DFT results

* Ag2CuAsO4 in P1, no. 1, H interstitial defect, at the allowed chemical potentials that minimize its formation energy: r2SCAN with HSE06 band edges defect formation energy E^f for a mid-gap Fermi level 0.82 eV
* C12H15NO8S in P2_1, no. 4: r2SCAN+rVV10 electric field gradient Vzz at N -8.61 ×10²¹ V/m², EFG asymmetry parameter η at the N site 0.14, N quadrupolar coupling constant CQ (absolute value) 4.26 MHz, highest NQR transition frequency for N 3.35 MHz, electric field gradient Vzz at S 7.83 ×10²¹ V/m², EFG asymmetry parameter η at the S site 0.20
* Cu2GaSeS2 in Cc: r2SCAN barycentre of the filled part of the Se 4p band referenced to the Fermi energy -3.28 eV, 3p-projected electron count per S site in the occupied bands 4.7, barycentre of the filled part of the S 3p band referenced to the Fermi energy -3.91 eV
* ordered W0.5Mo0.5Se2 in Cmm2, no. 35, holes: r2SCAN + spin-orbit coupling (remark: The undoped crystal's own electrons and holes change the coefficient by 10 μV/K or more up to 10¹⁸ per cm³ at 900 K, and the second set's often at heavier doping and lower temperature too. Those values hang on the gap, and on giving electrons and holes the same relaxation time. r2SCAN usually makes a gap too narrow. HSE06 gives these bands a gap of 1.43 eV) Seebeck coefficient at room temperature and a carrier concentration of 1e+18 cm⁻³ 489 uV/K, Seebeck coefficient at room temperature and a carrier concentration of 1e+19 cm⁻³ 294 uV/K, Seebeck coefficient at room temperature and a carrier concentration of 1e+20 cm⁻³ 125 uV/K, Seebeck coefficient at room temperature and a carrier concentration of 1e+21 cm⁻³ 47 uV/K
* Mn5Fe3Co4Si4 in P-43m, no. 215: PET-OMat-S (machine-learned potential) isotropic aggregate VS 3.853 km/s, Debye temperature from elastic wave velocities 575.5 K
* Na7Co2O6 in C2/c, no. 15: LDA site-resolved spin magnetic moment of Co 2.27 μB, site-resolved spin magnetic moment of O 0.27 μB
* Y4IrAg3 in R-3m, no. 166: r2SCAN (remark: metallic, and in good metals electrons carry most of the heat) Pugh ratio (K/G) 2.74, longitudinal sound velocity vL 3.97 km/s, transverse acoustic velocity 1.96 km/s, mean sound velocity vm 2.20 km/s, ΘD 232 K, minimal lattice thermal conductivity (k_min) 0.55 W m-1 K-1
* In2AlN3 in Cmc2_1, no. 36: r2SCAN phonon free energy Fph(50 K) 74 meV/atom, phonon free energy Fph(100 K) 72 meV/atom, phonon free energy Fph(200 K) 64 meV/atom, phonon free energy Fph(298 K) 48 meV/atom, phonon free energy Fph(600 K) -33 meV/atom, phonon free energy Fph(1000 K) -195 meV/atom
* cubic HfMo2 (110)/orthorhombic bismuth vanadate (010): r2SCAN+rVV10 shortest nearest-neighbour distance across the interface 2.02 angstrom, interface dipole barrier -0.806 eV
* Ba3Mg2As4 in C2/m, no. 12: SOGGA frequency of the lowest Γ-point optical mode (negative values denote imaginary frequencies) 55.97 cm^-1
* MgCd4ZnS6 in P3m1: GLLB-SC CBM effective mass 0.20 m_e
* Ga2SiSe in I-42d, no. 122, Si vacancy: r2SCAN with HSE06 band edges (remark: further charges may be stable) (+2/+1) thermodynamic transition level above the valence band edge 0.40 eV, (+2/+1) thermodynamic transition level below the conduction band edge 1.36 eV, (+1/0) thermodynamic transition level above the valence band edge 0.43 eV, (+1/0) thermodynamic transition level below the conduction band edge 1.32 eV, (0/-1) thermodynamic transition level above the valence band edge 0.44 eV, (0/-1) thermodynamic transition level below the conduction band edge 1.32 eV
* orthorhombic-I HfO2 in Pbca, interstitial H, in the growth that favours it most: r2SCAN with HSE06 band edges formation energy at the VBM for charge state +1 -1.91 eV, formation energy at the VBM for charge state -1 6.46 eV
* Bi3TiO7(001) surface in C222_1, no. 20, Bi2O3-terminated, with 2 O beneath: r2SCAN WF 4.4 eV
* Bi7Ti4TaO21 in C2: r2SCAN bandgap (r2SCAN, SOC not included) 2.90 eV
* InSeO3F in P2_1/m, no. 11: PBEsol frequency of the lowest Γ-point optical mode (negative values denote imaginary frequencies) 26.15 cm^-1, ⟨ε∞⟩ 3.424, long-wavelength index of refraction (isotropic average) 1.850
* Mg5CdHg2Se8 in Cm: HSE06 calculated bandgap 1.5 eV
* glassy Al0.34Ge0.31Si0.3Sr0.05O1.78: r2SCAN+rVV10 (remark: a learned potential made the glass; this method failed its lab check; its conductivities tend to be low) thermal conductivity (Allen-Feldman, 600 K) 0.904 W m-1 K-1
* BaZnOSe in P3m1, no. 156: HISS+SOC calculated smallest direct gap 3.312 eV, G_VRH 24.74 GPa, Hill-averaged Young's modulus 65.13 GPa, C11 103.7 GPa, C12 47.03 GPa, C13 39.14 GPa
* Sr3Ca2V3O13 in P21/m: r2SCAN+U largest atomic magnetic moment 0.87 μB, saturation magnetization 0.00 T, ferromagnetic stabilization energy relative to the lowest competing magnetic order -4 meV per magnetic atom
* LaAg2Zn10 in Fmmm, no. 69: r2SCAN ħω_p (intraband, unscreened) 4.99 eV, minimum unscreened plasma energy over polarizations 4.32 eV, position of the lowest plasmon resonance 11.11 eV, quasi-static Q_LSPR (−ε1/ε2) at 633 nm 0.48, opaque-surface solar absorptance α_sol 28 %, daylight transmission at 10 nm thickness 17 %
* Ce3Pd3Bi4 in I-43d, no. 220: AM05 E_form -0.8 eV/atom
* Mg2In2Se4S in P-3m1, no. 164: r2SCAN+rVV10 E_form -1.1 eV/atom
* K3Gd(C2O4)3·3H2O in P-1, no. 2, 155Gd Mössbauer spectrum: r2SCAN+rVV10 gadolinium isomer shift δIS (rel. to source in SmPd3 matrix) 0.59 mm/s, Gd quadrupole interaction eQV_zz 1.08 mm/s, electric field gradient Vzz at Gd 2.46 ×10²¹ V/m², EFG asymmetry parameter η at the Gd site 0.86